Calculated properties

r2SCAN+rVV10 predicts that InSb(110) [F-43m] on CsPbBr₃(110) [Pm-3m] has a work of separation of 0.369 J/m², a shortest distance across of 2.81 Å and an interface dipole of 0.272 eV.
DFT (PBEsol) predicts that CuCdGe₂As₄ [I-4] (biaxially strained by -2.4% in the (001) plane) (remark: doubtful: the average over energy may be far from the value at the Fermi level itself, and can even change the other way) has a density of states within about 0.2 eV of the Fermi level of 0.393 states/eV per atom.
r2SCAN meta-GGA predicts that Ca₂Pt₄AuSi₃ [P-4m2] has an interband ε2 (3 eV) of 8.2 and an interband ε2 (5 eV) of 6.0.
r2SCAN+rVV10 predicts that Fm-3m Al(100) on P42/nmc HfO2(100), fit 4 (remark: this method failed a lab check: work of separation) has a work of separation of 1.13 J/m².
r2SCAN+U gives NaFe₃(SO₄)₂(OH)₆ [C2] a net moment of 0.00 μB per atom.
r2SCAN+U gives CsTiVF₆ [Imma] a mean Bader basin volume (Cs) of 39.0 Å³, a mean Bader basin volume (Ti) of 8.1 Å³, a mean Bader basin volume (V) of 10.2 Å³ and a mean Bader basin volume (F) of 15.2 Å³.
r2SCAN+rVV10 with HSE06 band edges predicts that 1L-HfSeS/1L-MoSe₂ has an electron barrier from the lower sheet into the upper of -0.886 eV.
r2SCAN meta-GGA gives Ba3LaRu2O9 [P63/mmc] an electron mass (in the ab plane) of 2.5 m_e and an electron mass (along c) of 1.8 m_e.
r2SCAN meta-GGA predicts that TmCr₂Si₂ [I4/mmm] has an elastic constant (C11) of 158 GPa, an elastic constant (C12) of 83.6 GPa, an elastic constant (C13) of 58.2 GPa, an elastic constant (C33) of 229 GPa, an elastic constant (C44) of 87.7 GPa and an elastic constant (C66) of 74.0 GPa.
r2SCAN meta-GGA gives Ca₁₁Au₄Sn₉ [Cmmm] a nearest neighbours (Ca–Au) of 2.96 Å, a nearest neighbours (Au–Sn) of 3.03 Å and a nearest neighbours (Ca–Sn) of 3.28 Å.
r2SCAN meta-GGA predicts that the HoCuIn(0001) surface [P-62m] has a surface energy of 1.38 J/m².
r2SCAN meta-GGA predicts that orthorhombic MgGeN₂ [Pna2₁] has a density of 4.42 g/cm³, an energy above competing phases of -255 meV/atom and a cohesive energy of 4.53 eV/atom. In the lab, MgGeN2 (Pna21) shows a density of 4.41 g/cm³ (X-ray density, X-ray powder diffraction).
DFT (PBEsol) gives WO₃ [P-42₁m] (remark: doubtful) a mean electron mass of 0.33 electron masses. In the lab, WO3 (P21/c) shows an electron mass of 0.9 m_e (298 K, approximate value).
HSE06 hybrid DFT gives Li₂TaO₃(OH) [I-4] a theoretical least direct gap of 6.02 eV and a theoretical band gap with spin-orbit coupling of 6.00 eV.
optB88-vdW predicts that a Sc substitutional on Hf (13-fold site) in Hf₅Te₄ [I4/m] (on 1 of 15 sublattice sites) (remark: doubtful: it includes the strain energy of another functional's geometry) has a substitution energy of -0.97 eV.
r2SCAN+rVV10 gives Rb₃Tl₂Br₅ [C2/m] an electron density of states mass of 2.2 m_e, an effective density of conduction states at 300 K of 8.2e+19 per cm³, a distance to the next conduction band of 0.53 eV, a hole mass of 4.1 m_e, a hole density of states mass of 5.8 m_e and an effective density of valence states at 300 K of 3.5e+20 per cm³.
r2SCAN meta-GGA predicts that Ag₂MgGeSe₄ [I-4] has a density of 5.06 g/cm³, an energy above competing phases of 10 meV/atom and a cohesive energy of 3.23 eV/atom.
r2SCAN meta-GGA predicts that ScNiPb [P-62m] has a states at the Fermi level per eV per atom of its element (Sc 3d) of 0.30, a states at the Fermi level per eV per atom of its element (Ni 3d) of 0.26, a states at the Fermi level per eV per atom of its element (Pb 6s) of 0.026 and a states at the Fermi level per eV per atom of its element (Pb 6p) of 0.15.
r2SCAN with HSE06 band edges predicts that an O vacancy in β-NaGaO₂ (4a site (0.04, 0.59, 0.36), most favorable growth conditions for the defect) (remark: further charges may be stable) has a formation energy with Fermi level at valence band top (charge +2) of -3.66 eV, a formation energy with Fermi level at valence band top (charge +1) of -1.44 eV and a formation energy with Fermi level at valence band top (charge 0) of 0.54 eV.
phonons alone in r2SCAN, at 300 K predicts that Na₁₁Ca₂Sc₂As₃ [P-3m1] (spin-orbit: if heavy) has a phonon-limited resistivity at 300 K in r2SCAN, with any correction for spin-orbit coupling of 8.62 μΩ cm and a mean free path of electrons at 300 K in r2SCAN, with any correction for spin-orbit coupling of 25.3 nm.
HSE06 hybrid DFT predicts that PbTiO₃ [C2/m] has a theoretical band gap of 3.52 eV.
r2SCAN meta-GGA predicts that Cs2LiCr(CN)6 [Fm-3m] has an energy above hull of 163 meV/atom, a cohesive energy of 5.30 eV/atom and a density of 2.56 g/cm³.
r2SCAN meta-GGA predicts that LaNiCuAl₅ [Imm2] has a volume of 17.2 Å³ per atom.
r2SCAN+D3(BJ) gives a Ge substitutional on P (next to 2 Nb and 4 Ta) in TaNbAsP [P1] (on 1 of 12 sublattice sites) (remark: doubtful: it includes the strain energy of another functional's geometry) a substitution energy of 1.85 eV.